DFT results

Zr2WSi6 (space group C222) by GGA-PBEsol → conventional cell volume (18 atoms) 272.1 Å³